PET-OMat-S (machine-learned potential) predicts that Na2RuClBr5 [I4mm] has a cell volume V (Z = 2) of 626.7 Å³.
PET-OMAD-S (machine-learned potential) gives tetragonal Cs2ScCl5 [P4/mmm] a cell volume V (8 atoms) of 272.5 Å³.
DFT-r2SCAN gives L12 NbRu3 [Pm-3m] a cell volume V of 58.02 Å³ and a number of formula units Z of 1.
GFN1-xTB (tight binding) predicts that orthorhombic SnPbSi4Ge6 [C222] has a cell volume V (Z = 2) of 603.6 Å³ and a volume per atom of 25.15 Å³.
DFT (LDA) gives trigonal CdNiO2 [P3m1] a cell volume V (4 atoms) of 50.65 Å³.
r²SCAN+U+rVV10 gives tetragonal FeZrF7 [P4/mbm] a cell volume V of 235.3 Å³ and a number of atoms in the cell of 18.
DFT-r2SCAN predicts that orthorhombic ZrGa2Si [Cmcm] has a cell volume V (16 atoms) of 282.7 Å³.
BLYP predicts that rhombohedral CdInSbS [R3m] has a cell volume V (hexagonal axes, 12 atoms) of 398.9 Å³ and a volume per atom of 33.24 Å³.